| Formula | Space group | Functional | Result |
|---|---|---|---|
| gallium monoxide (GaO) | Cmc2₁, no. 36 | r2SCAN+rVV10 | conventional cell volume (Z = 8) 243.7 Å³ |
| AgGa4AlSe8 | P-42m | r2SCAN | conventional cell volume (14 atoms) 350.7 Å³; volume per atom 25.05 Å³ |
| AlIn2B3N6 | P31m | PET-MAD-S 1.6 (machine-learned potential) | conventional cell volume 116.6 Å³; number of atoms in the cell 12 |
| ScIn₂GaO₆ | R3, no. 146 | WC | conventional cell volume (hexagonal axes) 355.5 Å³; number of formula units Z 3; volume per atom 11.85 Å³ |
| Ag₃Hg₂In | P2/c, no. 13 | PBEsol | conventional cell volume 227.0 Å³; number of atoms in the cell 12; volume per atom 18.92 Å³ |
| AlGaSb₂ | P4̄m2, no. 115 | PBEsol | conventional cell volume 115.8 Å³; number of atoms in the cell 4 |
| chalcopyrite silver gallium selenide | - | PET-MAD-S 1.6 (machine-learned potential) | conventional cell volume 397.9 Å³; number of atoms in the cell 16 |
| RuNi₂AgAl₄ | P4/mmm, no. 123 | SevenNet-0 (machine-learned potential) | conventional cell volume 107.3 Å³; number of atoms in the cell 8 |